| compound | symmetry | method | remark | result |
|---|---|---|---|---|
| CoMn | Pm-3m, no. 221 | HSE06 | - | magnetic moment 5.69 μB per formula unit |
| BaPd$_2$P$_2$ | P4/mmm, no. 123 | r2SCAN+rVV10 | - | magnetic moment 0.00 μB/formula unit |
| MnTeS$_2$ | R-3m, no. 166 | GGA-PBEsol | another spin order may be lower | total magnetic moment 2.02 μB per formula unit |
| Er$_{10}$Bi$_2$Pt$_2$Sn$_7$Ge$_3$O$_{42}$ | C2/m, no. 12 | r²SCAN | 4f moments left out | net magnetic moment 0.00 μB/formula unit |
| Cd$_2$TeSe | P-4m2, no. 115 | HSE06 | - | magnetic moment 0.00 μB per formula unit |
| CuCoSe$_2$ | P-4m2, no. 115 | r2SCAN+SOC | not the ground state | total magnetic moment 2.97 μB/formula unit |
| Tl$_4$SnS$_4$ | P-42$_1$c, no. 114 | r²SCAN | - | total magnetic moment 0.00 μB/formula unit |
| TiWAl$_{10}$ | P312, no. 149 | r²SCAN | another spin order may be lower | net moment 1.18 μB/formula unit |